compound	symmetry	case	method	surface ionization energy [eV]
La3NS3	Pnma, orthorhombic	(101)-oriented surface, terminated by S (out of LaS2) over LaS (out of LaS2) and La, from the bulk band edges	r2SCAN	5.17
magnesium hexafluorosilicate (MgSiF6)	R-3, rhombohedral	(01-12)-oriented surface	r2SCAN	10.13
lead pyrotantalate (Pb2Ta2O7)	Cmc2_1, orthorhombic	(010)-oriented surface	r2SCAN	6.69
FeHfSbO6	P4_2nm, tetragonal	(100)-oriented surface, terminated by 3 O over FeHfSb, from the bulk band edges	r²SCAN+U	8.21
lithium manganese silicate (Li2MnSiO4)	Pmn2_1, orthorhombic	(110)-oriented surface, terminated by Mn over O, from the bulk band edges	HSE06	5.42
orthorhombic Ca3Mn2O7	Cmc2_1, orthorhombic	(110)-oriented surface, terminated by O (out of CaO) over Ca (out of CaO) and O, from the bulk band edges	r²SCAN+U	6.10
Gd3RuO7	Cmcm	(001) surface, ending in half a plane of O over half a plane of GdRu, half a plane of O and Gd2O3, from the bulk band edges	r2SCAN	5.38
zirconium tetrafluoride (ZrF4)	Ccce, orthorhombic	two-dimensional (2D) nanosheet, 2 layers	rVV10	10.00
Sr3Cu2O5	Immm, orthorhombic	(001)-oriented surface, terminated by O over Sr, from the bulk band edges	r2SCAN	2.88
C20H12FeN8Pd	P-1	(-111) surface, ending in H over H (out of CH), half a plane of N, half a plane of C, C, half a plane of N, C (out of CH), CH2 and C, from the bulk band edges	r²SCAN+rVV10	4.98
apatite-type Ba5Mn3O12F	-	(0001)-oriented surface, terminated by a half layer of Ba over 3 O, from the bulk band edges	HSE06	5.31
Mg3CdTe4	P-4m2	(100) surface, ending in Mg2Te2 over MgCdTe2, from the bulk band edges	HSE06	6.14